Calculated properties

[r2SCAN+rVV10 shifted to the HSE06 gap] triclinic C₁₀H₇NO₂ [P1̄, no. 2]: n (λ = 589 nm, E at 27° to b) = 1.58, 589 nm refractive index along an indicatrix axis inclined at 34° to a = 1.97, index of refraction at 589 nm for light polarized 14° from the c-axis = 3.39
[r2SCAN+rVV10 shifted to the HSE06 gap] C12H8O4N2 [P-1]: 589 nm refractive index along an indicatrix axis inclined at 28° to a = 1.53, n (λ = 589 nm, E at 43° to b) = 1.97, index of refraction at 589 nm for light polarized 26° from the c-axis = 2.40
[r2SCAN+rVV10 shifted to the HSE06 gap] orthorhombic K₃Sn₅Cl₃F₁₀ [Cmcm, no. 63]: refractive index n along [100] at λ = 589 nm = 1.92, n (E ∥ b, λ = 589 nm) = 1.81, real part of the refractive index for E ∥ c at 589 nm = 1.98
[r2SCAN+rVV10 shifted to the HSE06 gap] K2NaVS4 [Pmn21]: refractive index n along [100] at λ = 589 nm = 2.37, n (E ∥ b, λ = 589 nm) = 2.35, real part of the refractive index for E ∥ c at 589 nm = 2.37
[r2SCAN shifted to the HSE06 gap] monoclinic Ag₃CuF₆ [P2₁/c, no. 14]: 589 nm refractive index along an indicatrix axis inclined at 23° to a = 1.89, n (E ∥ b, λ = 589 nm) = 2.25, index of refraction at 589 nm for light polarized 57° from the c-axis = 1.87
[r2SCAN+rVV10 shifted to the HSE06 gap] monoclinic PbOsCl₆ [C2/c, no. 15]: index of refraction at 589 nm for light polarized 10° from the c-axis = 2.04, n (E ∥ b, λ = 589 nm) = 2.19, refractive index (589 nm, nearly ⊥ bc plane) = 2.59
[r2SCAN shifted to the HSE06 gap] tetragonal FrRb₂PdF₅ [P4/mbm, no. 127]: ordinary-ray index of refraction at a wavelength of 589 nm = 1.57, real part of the refractive index for E ∥ c at 589 nm = 1.59
[r2SCAN shifted to the HSE06 gap] trigonal Ba₃ThZr₂O₉ [P3̄m1, no. 164]: ordinary-ray index of refraction at a wavelength of 589 nm = 2.03, real part of the refractive index for E ∥ c at 589 nm = 2.04